Simulation summary

r2SCAN run on BiCo₂O₆ in P3̄1m (remark: the magnetic order is undecided) finished: total magnetic moment = 1.35 μB per formula unit
PBEsol+SOC run on PuGa in I4/mmm (remark: another spin order may be lower) finished: total magnetic moment = 4.94 μB per formula unit
PBEsol run on TaVGe in P6̄2m finished: total magnetic moment = 0.99 μB per formula unit
HSE06 run on La₂O₂Te in I4/mmm finished: total magnetic moment = 0.00 μB per formula unit
r2SCAN run on Cs₂CaHfO₄ in P2₁/m finished: total magnetic moment = 0.00 μB per formula unit
r2SCAN run on Ru₃Rh₇ in P6̄m2 finished: total magnetic moment = 0.00 μB per formula unit
mBEEF run on Fe2Ni9Pb in P4/mmm (remark: another spin order may be lower) finished: total magnetic moment = 11.58 μB per formula unit
r²SCAN+U run on ZnV₃O₈ in Ima2 (remark: the magnetic order is undecided) finished: total magnetic moment = 1.00 μB per formula unit
r2SCAN run on AgAu₄ in I4/m finished: total magnetic moment = 0.00 μB per formula unit
r²SCAN+rVV10 run on ScSiS3 in R-3 finished: total magnetic moment = 0.00 μB per formula unit
r2SCAN run on CuIn₇Ga₈Al₁₆O₄₈ in C2 (remark: the magnetic order is undecided) finished: total magnetic moment = 2.00 μB per formula unit
PBEsol run on La₄CoSn in C2/m finished: total magnetic moment = 0.00 μB per formula unit
r²SCAN+U run on Ba₂CrAmO₆ in Fm3̄m finished: total magnetic moment = 1.0 μB per formula unit
r2SCAN run on Nd₄Cd₁₅S₂₁ in Cm (remark: 4f moments left out) finished: total magnetic moment = 0.00 μB per formula unit
BEEF-vdW run on Sc₃CrO₆ in R3̄ finished: total magnetic moment = 3.0 μB per formula unit
r²SCAN+D4 run on NbS₂BrCl in Cm finished: total magnetic moment = 0.00 μB per formula unit